Calculated properties

According to r2SCAN+U, AgCuNiF6 (space group #7) has a cell volume V of 223.2 Å³ and a number of atoms in the cell of 18. According to r²SCAN, VRu3B (space group Pm-3m) has a volume of the unit cell (5 atoms) of 63.65 Å³. At the rev-vdW-DF2 level, PbAc2I2 (space group R-3m) shows a volume of the unit cell (hexagonal axes) of 659.1 Å³, a number of formula units Z of 3 and a volume per atom of 43.94 Å³. At the r2SCAN+rVV10 level, Cs2SnI4 (space group Cmce) shows a unit cell volume of 1421 Å³, a number of formula units Z of 4 and a volume per atom of 50.74 Å³. At the optB86b-vdW level, SrCaBr4 (space group P2/m) shows a unit cell volume (6 atoms) of 205.7 Å³ and a volume per atom of 34.28 Å³. According to PBE, ordered Ba0.5Sr0.5TiO3 (space group #160) has a volume of the unit cell (hexagonal axes) of 385.4 Å³ and a number of atoms in the cell of 30. At the r²SCAN level, BaCuMnS3 (space group #63) shows a unit cell volume of 494.6 Å³, a number of formula units Z of 4 and a volume per atom of 20.61 Å³. At the PBEsol+SOC level, TlBi2 (space group #191) shows a unit cell volume of 93.12 Å³ and a number of formula units Z of 1. According to r²SCAN, Li3Al2CrO6 (space group #12) has a unit cell volume (Z = 2) of 198.0 Å³. At the r²SCAN level, cobalt metatitanate (space group #155) shows a unit cell volume (hexagonal axes) of 306.0 Å³, a number of formula units Z of 6 and a volume per atom of 10.20 Å³. According to r²SCAN, LaSc2Ir9 (space group #166) has a unit-cell volume (hexagonal axes, Z = 3) of 617.4 Å³. At the r²SCAN level, orthorhombic perovskite scandium orthoaluminate shows a conventional cell volume (Z = 4) of 185.6 Å³. At the PBEsol level, Ir2PtPdSi4 (space group #6) shows a cell volume of 115.7 Å³ and a number of formula units Z of 1. At the PBEsol level, GeSiCSn (space group #8) shows a unit-cell volume (Z = 4) of 287.0 Å³ and a volume per atom of 17.93 Å³. According to PBE, GaNbCGe (space group #160) has a volume of the conventional unit cell (hexagonal axes) of 208.8 Å³, a number of atoms in the cell of 12 and a volume per atom of 17.40 Å³. According to PBEsol, YInHf2O7 (space group #5) has a volume of the conventional unit cell of 338.9 Å³ and a number of atoms in the cell of 22. According to rVV10, AsTe2 (space group R-3m) has a unit-cell volume (hexagonal axes, 18 atoms) of 531.5 Å³. According to PET-MAD-S 1.6 (machine-learned potential), ordered Cd0.5Zn0.5S (space group #160) has a conventional cell volume (hexagonal axes) of 268.3 Å³ and a number of atoms in the cell of 12. At the SevenNet-0 (machine-learned potential) level, ordered K0.5Na0.5GaO2 (space group #1) shows a unit cell volume of 284.3 Å³ and a number of atoms in the cell of 24. At the HSE06 level, ordered HgS0.5Se0.5 (space group #115) shows a cell volume (4 atoms) of 111.0 Å³. According to r²SCAN, AgZnInSe3 (space group Cm) has a unit cell volume of 314.2 Å³ and a number of atoms in the cell of 12. According to PBEsol, NaCl-type ytterbium monoarsenide (remark: doubtful) has a volume of the unit cell of 179.6 Å³ and a number of atoms in the cell of 8. According to AM05, In3SbS3 (space group #8) has a unit-cell volume of 441.6 Å³, a number of formula units Z of 2 and a volume per atom of 31.54 Å³. According to MACE-MPA-0 (machine-learned potential), K2PbSnCl6 (space group #146) has a volume of the conventional unit cell (hexagonal axes, 30 atoms) of 1021 Å³ and a volume per atom of 34.04 Å³.